Simulation summary

[DFT (r2SCAN)] Ba11In6O3 (I4/mcm): energy above the convex hull = 0.0 meV per atom, cohesion energy = 3.48 eV per atom, density of states at the Fermi level = 0.66 per eV per atom, unrenormalised electronic heat capacity coefficient = 31.0 mJ/(mol K²), ρ = 5.56 g/cm^3
[r2SCAN+U] Na2Ni(CO3)(PO4) (P1): energy above the convex hull = 59 meV per atom, density of states at the Fermi level = 0.15 per eV per atom, unrenormalised electronic heat capacity coefficient = 4.2 mJ/(mol K²), ρ = 3.02 g/cm^3
[DFT (r2SCAN)] Pd5Ga (Cmmm): energy above the convex hull = 22 meV per atom, cohesion energy = 4.22 eV per atom, density of states at the Fermi level = 0.90 per eV per atom, unrenormalised electronic heat capacity coefficient = 12.66 mJ/(mol K²), ρ = 11.32 g/cm^3
[PBEsol+DMFT] YHfTiIr2 (F222): electronic specific heat coefficient Cel/T = 11.485 mJ/(mol K²)
[DFT (r2SCAN)] CaAuAl (Pnma): phonon contribution to the entropy (T = 50 K) = 14.1 J/(mol K), phonon contribution to the entropy (T = 100 K) = 39.6 J/(mol K), phonon contribution to the entropy (T = 200 K) = 80.4 J/(mol K), phonon contribution to the entropy (T = 298 K) = 107.7 J/(mol K), phonon contribution to the entropy (T = 600 K) = 158.4 J/(mol K), phonon contribution to the entropy (T = 1000 K) = 196.2 J/(mol K)
[DFT (r2SCAN)] CrGa4 (Im-3m): CV,m at 50 K = 32.5 J/(mol K), CV,m at 100 K = 73.0 J/(mol K), CV,m at 200 K = 105.0 J/(mol K), CV,m at 298 K = 115.0 J/(mol K), CV,m at 600 K = 122.0 J/(mol K), CV,m at 1000 K = 124.0 J/(mol K)
[DFT (r2SCAN)] C15 ScNi2: phonon contribution to the entropy (T = 50 K) = 5.4 J/(mol K), phonon contribution to the entropy (T = 100 K) = 24.6 J/(mol K), phonon contribution to the entropy (T = 200 K) = 62.1 J/(mol K), phonon contribution to the entropy (T = 298 K) = 88.8 J/(mol K), phonon contribution to the entropy (T = 600 K) = 138.9 J/(mol K), phonon contribution to the entropy (T = 1000 K) = 176.7 J/(mol K)
[PBEsol+DMFT] TiSTe (R-3m), two-dimensional (2D) nanosheet, 2-layer-thick film: electronic specific heat coefficient Cel/T = 4.182 mJ/(mol K²)
[PBEsol+DMFT] FeGeAl (I4mm): electronic specific heat coefficient Cel/T = 25.275 mJ/(mol K²)
[r2SCAN+rVV10, harmonic] As2SeS2 (Pmn21): upper-to-lower edge frequency ratio of the lowest phonon band gap (r2SCAN, 1 if no gap) = 1.15, zero-point energy EZP from r2SCAN phonons = 35.2 meV per atom, S_vib(298 K, r2SCAN) = 169.5 J/(mol K)
[DFT (r2SCAN)] amorphous Mn60B31P9 (at.%) (remark: a learned potential made the glass): phonon entropy at 300 K = 2.65 k_B per atom, zero-point energy (ZPE) = 58.0 meV per atom
[DFT (r2SCAN)] MgTiRuIr (F-43m): frequency of the lowest Γ-point optical mode (negative values denote imaginary frequencies) = 163.4 cm^-1, directionally averaged linear coefficient of thermal expansion (CTE) at 300 K = 7.787 10⁻⁶/K, Grüneisen γ(300 K) = 1.767, Cp at 300 K = 93.68 J/(mol K), absolute entropy at 298.15 K = 115.48 J/(mol K)
[DFT (r2SCAN)] FeCu2Al4 (I4/mmm): energy above the convex hull = 52 meV per atom, cohesion energy = 4.04 eV per atom, density of states at the Fermi level = 0.30 per eV per atom, unrenormalised electronic heat capacity coefficient = 4.90 mJ/(mol K²), ρ = 4.93 g/cm^3
[DFT (r2SCAN)] Ti6RuAs2 (P-62m): energy above the convex hull = 105 meV per atom, cohesion energy = 5.18 eV per atom, density of states at the Fermi level = 0.88 per eV per atom, unrenormalised electronic heat capacity coefficient = 18.72 mJ/(mol K²), ρ = 6.19 g/cm^3
[DFT (r2SCAN)] BaAu4Bi (F-43m): energy above the convex hull = 81 meV per atom, cohesion energy = 3.40 eV per atom, density of states at the Fermi level = 0.31 per eV per atom, unrenormalised electronic heat capacity coefficient = 4.38 mJ/(mol K²), ρ = 13.59 g/cm^3, formation energy E_f calculated with spin–orbit coupling (SOC) = -0.400 eV per atom
[DFT (r2SCAN)] ZrAuAl (P63mc): energy above the convex hull = 0.0 meV per atom, cohesion energy = 4.94 eV per atom, density of states at the Fermi level = 0.26 per eV per atom, unrenormalised electronic heat capacity coefficient = 1.83 mJ/(mol K²), ρ = 9.30 g/cm^3, formation energy E_f calculated with spin–orbit coupling (SOC) = -0.739 eV per atom